First-principles data

Crystal	Space group	Theory	Calculated band-gap energy [eV]
Ca4RhAg	#15	r2SCAN	0.00